DFT results

| formula | symmetry | system | functional | result |
|---|---|---|---|---|
| Sc3AsS2 | C2/m | spin-orbit: if heavy | isotropic Eliashberg theory in r²SCAN | T_c (iso. Eliashberg, r2SCAN, incl. any SOC correction) 0.7 K |
| Sc2SnP (scandium tin phosphide) | R-3m | - | r²SCAN | imaginary dielectric function ε_2 (interband only) at 0.5 eV 25; imaginary dielectric function ε_2 (interband only) at 0.75 eV 25; imaginary dielectric function ε_2 (interband only) at 1 eV 26; imaginary dielectric function ε_2 (interband only) at 1.25 eV 28; imaginary dielectric function ε_2 (interband only) at 1.5 eV 27; imaginary dielectric function ε_2 (interband only) at 2 eV 11 |
| wurtzite indium monophosphide | - | O atom occupying a P lattice site | r²SCAN+rVV10 with HSE06 band edges | emission linewidth at 300 K for hole capture by the 0 charge state 0.21 eV |
| CdAl2O4 | R3m | - | LDA | theoretical E_gap 2.0 eV |
| KPbCl3 (potassium lead chloride) | Cmcm | - | r²SCAN+rVV10 | V_zz at the K nucleus -0.52 ×10²¹ V/m²; quadrupole asymmetry parameter for potassium 0.75; abs(C_Q) for K 0.761 MHz; highest K NQR frequency 0.415 MHz; V_zz at the Pb nucleus 4.09 ×10²¹ V/m²; quadrupole asymmetry parameter for lead 0.95 |
| MgGa2Sn2 | P4/mbm | 119Sn Mössbauer spectrum | r²SCAN | δ(Sn) relative to CaSnO3 or SnO2 2.70 mm/s; quadrupole splitting ΔE_Q of Sn 0.28 mm/s; V_zz at the Sn nucleus -3.24 ×10²¹ V/m²; quadrupole asymmetry parameter for tin 0.38 |
| GeSb4S7 | P2_1/m | at 300 K | r²SCAN+rVV10 | frequency at 50% cumulative lattice thermal conductivity for 100 nm grains 41 cm⁻¹; frequency at 90% cumulative lattice thermal conductivity for 100 nm grains 111 cm⁻¹ |
| Rb2GeTe3O12 | R-3m | - | r²SCAN | n(Rb 4p) per atom summed over filled states 6.0; band center ε_4p − E_VBM of occupied Rb states -8.33 eV; n(Ge 4s) per atom summed over filled states 0.5; band center ε_4s − E_VBM of occupied Ge states -8.11 eV; n(Ge 4p) per atom summed over filled states 1.0; band center ε_4p − E_VBM of occupied Ge states -5.09 eV |
| P4_2/nmc ZrO2(001) on top of Fd-3m C(100) | - | - | r²SCAN+rVV10 | shortest film–substrate distance 1.43 Å; interfacial dipole -1.23 eV |
| Fe2VO4 (vanadium ferrite) | Imma | - | r²SCAN+U | volume per atom 11 A^3/atom |
| BiInSe3 | R3m | - | r²SCAN+rVV10 | distance to the convex hull 4 meV per atom; cohesive energy per atom 3.21 eV atom⁻¹; calculated density 6.85 g cm⁻³; formation energy with SOC -0.501 eV atom⁻¹ |
| Tl3NpF7 (thallium neptunium fluoride) | Cm | - | r²SCAN | theoretical E_gap 1.9 eV |